First-principles data

crystal, space group, case, functional, remark, highest optical phonon frequency at Γ [cm-1]
Sc2Se, "I4/mmm, tetragonal", -, PBEsol, without LO-TO splitting, 295
TiW2Co, "Imm2, orthorhombic", -, HSE06, without LO-TO splitting, 298
RbLaSiS4, "Pnma, orthorhombic", -, r²SCAN+rVV10, has imaginary modes; without LO-TO splitting, 570
Pb3CdSnS5, "R3m, rhombohedral", -0.5% [0001] uniaxial strain, HSE06, without LO-TO splitting, 247